First-principles data

When Cu1 Fe1 O12 V4 (space group C2) is calculated with r2SCAN+U, the highest phonon frequency is 972 cm-1, the highest longitudinal phonon frequency at gamma is 955 cm-1, the mean phonon frequency is 385 cm-1, the Debye temperature of the mean phonon frequency is 738 K, the widest phonon gap is 77 cm-1 and the zero point energy is 71.6 meV/atom.

We ran HSE03 on F6 Fr1 Pt1 (space group R-3m) (biaxially strained by +2% in the (0001) plane, cell otherwise fixed) (remark: without LO-TO splitting) and found that its highest zone-center phonon frequency is 645 cm⁻¹.

We ran r2SCAN on As1 Ba4 Pt1 (space group I4/mcm) and found that its electrons per atom (filled shells, As 4p) is 4.9 and its band centre from the Fermi level (filled shells, As 4p) is -2.14 eV.

When a magnesium dopant on an yttrium site in fergusonite YNbO4 (space group C2/c) (at the chemical potential limit most favorable to the defect) is calculated with r2SCAN with HSE06 band edges, the formation energy with Fermi level in mid gap is 0.77 eV.

We ran r2SCAN on Au1 Sn1 Sr1 (space group C2/m) and found that its nearest neighbours (Au–Sn) is 2.79 Å and its nearest neighbours (Sr–Au) is 3.33 Å.

When Ni5 Te8 (space group C2/m) is calculated with r2SCAN, the density of states within about 0.4 eV of the Fermi level is 0.563 states/eV per atom.

We ran r2SCAN on Ni3 Ru1 Ti4 (space group P4/mmm) (remark: metallic, and in good metals electrons carry most of the heat) and found that its bulk over shear modulus is 3.57, its longitudinal sound speed is 5.92 km/s, its transverse sound speed is 2.67 km/s, its mean sound speed is 3.01 km/s, its Debye temperature is 375 K and its minimum lattice thermal conductivity is 1.1 W/(m K).

We ran r2SCAN+U+rVV10 on Br3 Hg1 V1 (space group P-1) and found that its plasma frequency is 0.62 eV, its rms Fermi velocity is 1.33 ×10⁵ m/s, its resistivity times mean free path is 214 ×10⁻¹⁶ Ω m², its lowest plasma frequency is 0.24 eV, its highest plasma frequency is 0.79 eV and its resistivity times mean free path along best axis is 134 ×10⁻¹⁶ Ω m².

When As2 Bi4 Cd3(10-1) surface (space group P-1) is calculated with r2SCAN+rVV10, the work function is 4.2 eV.

When Be2 Te3 Zn1 (space group Cc) is calculated with Boltzmann equation in the hybrid HSE06, the share of the lattice thermal conductivity that is tunnelling between modes at 300 K by the Boltzmann equation in HSE06 is 0.56 %, the ratio of the lattice thermal conductivity in HSE06 at 300 K in the best direction to that in the worst is 1.13, the lattice thermal conductivity in HSE06 at 300 K in the worst direction is 16.89 W/(m K), the mean width of the phonons, as a share of their frequency, in HSE06 at 300 K is 0.5 % and the mean lattice thermal conductivity at 300 K by the Boltzmann equation in HSE06 is 18.12 W/(m K).

When Ge1 O5 Sr3 (space group I4/mcm) is calculated with r2SCAN, the electron mass (in the ab plane) is 0.44 m_e and the electron mass (along c) is 0.39 m_e.

When a molybdenum antisite on the yttrium site in Mo1 O12 Y6 (space group R-3) (at the chemical potential limit most favorable to the defect) is calculated with r2SCAN with HSE06 band edges (remark: further charges may be stable), the formation energy with Fermi level at valence band top (charge +3) is -6.95 eV.

When Cr1 Ge2 O8 V1 (space group Imm2) is calculated with PBEsol, the formation energy is -1.9 eV per atom.

When Co1 Mo1 P2 (space group P63/mmc) is calculated with r2SCAN, the elastic constant (C11) is 353 GPa, the elastic constant (C12) is 142 GPa, the elastic constant (C13) is 142 GPa, the elastic constant (C33) is 430 GPa and the elastic constant (C44) is 158 GPa.

When Si on Sc's site next to a vacancy of Sc in cubic Sc2O3 (space group Ia-3) is calculated with PBE0 (remark: the host may rearrange around Si_Sc–v_Sc(+2); the host may rearrange around Si_Sc–v_Sc(+1)), the transition level above valence band (+2/+1) is 1.16 eV.

We ran PBEsol on Fe1 Ge2 Mn1 (space group Cmmm) and found that its density of states within about 0.4 eV of the Fermi level is 0.832 states/eV per atom, its spin polarisation near the Fermi level is -30.16 %, its largest spin moment on one atom is 0.732 μB and its energy relative to the P4/mmm order with 67% unlike pairs is 1.800 meV/atom.

We ran HSE06 on Au2 Ba1 S4 Sn1(010) surface (space group C2221) (terminated by Ba over 2 S, from the bulk band edges) and found that its surface ionization energy is 3.5 eV.

We ran r2SCAN on Hf1 Ir2 La1 Ta1 (space group I-4m2) and found that its resistivity times mean free path along worst axis is 25.6 ×10⁻¹⁶ Ω m².

When Nb1 S3 (space group P21/m) is calculated with vdW-DF-cx, the volume is 18 Å³ per atom.

When Cs2NaVClF5 (space group I4mm) (spins alternating (001) planes) is calculated with PBEsol, the volume is 19 Å³ per atom.

When C34H32Cl4CuN6O2 (space group P-1) is calculated with r2SCAN+rVV10, the site moments (Cu) is 0.60 μB.

We ran r2SCAN on Ag4 Ge1 P10 (space group R3m) (T = 300 K) (remark: metallic, and in good metals electrons carry most of the heat; the lattice part leaves out scattering by electrons, so may be too high) and found that its lattice thermal conductivity is 2.0 W/(m K), its isotopically pure lattice thermal conductivity is 2.0 W/(m K), its lattice thermal conductivity in 100 nm grains is 1.2 W/(m K), its lattice thermal diffusivity is 1.1 mm²/s, its isochoric heat capacity is 1.83 MJ/(m³ K) and its heat capacity weighted anharmonic linewidth percent of frequency is 2.8.

We ran r2SCAN+rVV10 on As2 La6 Pt1 S3 (space group C2/m) and found that its net spin moment (with spin-orbit coupling) is 0.34 μB per formula unit.

When Nd1 S2 (space group P4/nmm) is calculated with r2SCAN, the reflectance (450 nm) is 13 %, the reflectance (550 nm) is 32 %, the reflectance (633 nm) is 53 % and the reflectance (650 nm) is 56 %.

When pyrite-type CdS2 is calculated with r2SCAN, the energy above hull is 51 meV/atom, the cohesive energy is 2.82 eV/atom and the density is 4.59 g/cm³.

When Cd (10-10) [P63/mmc] on a LaAsTe (001) [Pnma] substrate is calculated with r2SCAN+rVV10 (remark: this method failed a lab check: work of separation), the work of separation is 0.822 J/m².

We ran r2SCAN+rVV10 on ordered Ba0.5Sr0.5Sb (space group Cm) and found that its absorption of a small sphere in water (400 to 700 nm) is 9.0 μm²/μm³ and its absorption of a small sphere in water (700 to 1350 nm) is 3.3 μm²/μm³.

We ran PBEsol on Cu1 Zn6 Zr2 (space group P6/mmm) (at the lattice parameters of Zr2AgZn6) and found that its resistivity at 300 K is 39 μΩ cm.

We ran HSE06 on V_Ga-mediated Ti_Ga diffusion in Ga2 O3 (β-phase, -2 charge state) (remark: r2SCAN's value in the smaller cell, where this and the later corrections are taken, differs from the larger cell's by 0.23 eV; this method missed its lab check) and found that its migration barrier (along [0 1 0]) is 2.56 eV.

We ran PBEsol on Pb1 S1 Se1 Sn1 (space group Pmm2) (biaxially strained by +3% in the (100) plane, cell otherwise fixed) and found that its lowest optical phonon at the zone centre (negative if imaginary) is -107.7 cm⁻¹.

When NiPdCuSb (space group F-43m) is calculated with r2SCAN, the states at Fermi level with spin-orbit coupling is 0.45 per eV per atom.

We ran r2SCAN+SOC on Cu1 In1 S1 Te1 (space group Cc) (remark: The undoped crystal's own electrons and holes change the coefficient by 10 μV/K or more up to 10¹⁸ per cm³ at 600 K and up to 10¹⁹ at 900 K, and the second set's often at heavier doping and lower temperature too. Those values, of which some even have their sign reversed, hang on the gap, and on giving electrons and holes the same relaxation time. r2SCAN usually makes a gap too narrow. HSE06 gives these bands a gap of 1.00 eV) and found that its undoped Seebeck coefficient (best conducting, 300 K) is -558 μV/K, its undoped Seebeck coefficient (best conducting, 600 K) is -272 μV/K, its undoped Seebeck coefficient (best conducting, 900 K) is -180 μV/K, its undoped Seebeck coefficient (second, 300 K) is -551 μV/K, its undoped Seebeck coefficient (second, 600 K) is -277 μV/K and its undoped Seebeck coefficient (second, 900 K) is -185 μV/K.